compound	symmetry	functional	remark	result
Cu6InBi	Pmm2, #25	r2SCAN meta-GGA	-	unit cell volume (8 atoms) 119.4 Å³
Li3RhO4	Cmmm	HISS	not the ground state	unit cell volume 138.1 Å³; number of formula units Z 2
Sc2SbTe	R-3m, #166	PET-MAD-S 1.6 (machine-learned potential)	-	unit cell volume (hexagonal axes) 307.9 Å³; number of atoms in the cell 12
Rb3Hg2Cl2F5	I4/mmm, #139	r2SCAN meta-GGA	-	unit cell volume 527.0 Å³; number of atoms in the cell 24
FeRuTe4	P21/c	r2SCAN meta-GGA	-	unit cell volume 257.6 Å³; number of atoms in the cell 12
AgGe2Sb3	Cc, #9	r²SCAN+rVV10	-	unit cell volume 705.8 Å³; number of formula units Z 4
molybdenum diselenide	P4_2/mnm, #136	TM	-	unit cell volume 126.3 Å³; number of formula units Z 2
LaPt2Cu	R-3m	r2SCAN meta-GGA	-	unit cell volume (hexagonal axes, Z = 3) 242.6 Å³
Y(CO3)2	C2/c	r2SCAN meta-GGA	-	unit cell volume 394.2 Å³; number of formula units Z 4
GeC3Si6	Cm	DFT (PBEsol)	-	unit cell volume 283.1 Å³; number of atoms in the cell 20
NiSeO4	Cmcm	r²SCAN+U	-	unit cell volume (24 atoms) 280.6 Å³
TaRuN2	P-3m1, #164	DFT (PBE)	-	unit cell volume 166.8 Å³; number of formula units Z 4